[r2SCAN+rVV10] triclinic Mg₂MoSe₃ (P1̄, No. 2): ΔHf = -1.1 eV atom⁻¹
[LDA] tetragonal CdB₂O₄ (I4/m, No. 87), -3.6% uniaxial strain along [001]: conduction-band effective mass = 0.59 mₑ
[r2SCAN+rVV10] monoclinic Cs₃Sc₂CrSe₆ (C2/m, No. 12): distance to the convex hull = 24 meV/atom, cohesive energy of the solid = 4.15 eV atom⁻¹, mass density = 5.05 g/cm³
[r2SCAN+rVV10] Tl3NpPu2Te6 (C2/m): energy separation to the next valence band of the same spin = 0.10 eV
[DD-RSH-CAM] trigonal AlN (P3m1, No. 156): calculated DD-RSH-CAM Eg(min. direct) − Eg(fundamental) = 0.60 eV
[HSE06 with spin–orbit coupling] orthorhombic SnSiP₃ (Pnma, No. 62), positive charge carriers (holes): maximum PF/τ at 300 K = 0.0044 ×10¹⁰ W/(m K² s)
[r2SCAN+rVV10] orthorhombic La₄SnSbO (Cmcm, No. 63): n(Sn 5p) per atom summed over filled states = 3.0, mean energy of the filled tin 5p states measured from the Fermi level = -1.55 eV, n(Sb 5s) per atom summed over filled states = 1.5, mean energy of the filled antimony 5s states measured from the Fermi level = -9.25 eV, n(Sb 5p) per atom summed over filled states = 3.7, mean energy of the filled antimony 5p states measured from the Fermi level = -2.48 eV
[r2SCAN] tetragonal CoRh₂Ir₉ (P4/mmm, No. 123): elastic constant C11 = 557 GPa, elastic constant C12 = 237 GPa, elastic constant C13 = 234 GPa, elastic constant C33 = 556 GPa, elastic constant C44 = 246 GPa, elastic constant C66 = 247 GPa
[r2SCAN+U shifted to the HSE06 gap] Rb2ZnCo3F12 (P-1): n (λ = 589 nm, E at 56° to b) = 1.50, index of refraction at 33° to the a-axis for a wavelength of 589 nm = 1.59, refractive index (589 nm, 7° from c) = 1.72
[r2SCAN] cubic ZrRh₂Zn (Fm3̄m, No. 225): Zr 4d contribution to N(EF) in states per eV per Zr atom = 0.27, Rh 4d contribution to N(EF) in states per eV per Rh atom = 0.13, Zn 3d contribution to N(EF) in states per eV per Zn atom = 0.003
[r2SCAN+rVV10 shifted to the HSE06 gap] triclinic C₈H₂₄La₂O₂₀P₄ (P1̄, No. 2): refractive index extrapolated to infinite wavelength = 1.67, electronic part of the relative permittivity (εel) = 2.77, index of refraction at 589 nm = 1.69, long-wavelength birefringence = 0.105, Δn(589 nm) = 0.122, Abbe value = 41
[MACE-MPA-0 (machine-learned potential)] 2H-CuAlO₂ (P6₃/mmc, No. 194), +1.6% biaxial strain in the (10-10) plane, other dimensions held: frequency of the lowest Γ-point optical mode (negative values denote imaginary frequencies) = 79.63 cm^-1
[r2SCAN+U] orthorhombic LaMnF₆ (Pnma, No. 62): magnetic moment per atom = 0.0 μ_B/atom
[r2SCAN+rVV10] Ba2Ta2S7 (C2/m): distance to the convex hull = 178 meV/atom, cohesive energy of the solid = 5.38 eV atom⁻¹, mass density = 4.05 g/cm³, energy of formation including the spin-orbit interaction = -1.497 eV atom⁻¹
[HSE06 with spin–orbit coupling] monoclinic HgSnS (P2₁/m, No. 11): intrinsic Seebeck coefficient at 300 K with DOS scattering = 31 μV/K, intrinsic Seebeck coefficient at 600 K with DOS scattering = 42 μV/K, intrinsic Seebeck coefficient at 900 K with DOS scattering = 44 μV/K
[r2SCAN] cubic Ba₂BiSbO₆ (Pn3̄, No. 201): calculated smallest direct gap = 3.21 eV, calculated Eg (with SOC) = 1.88 eV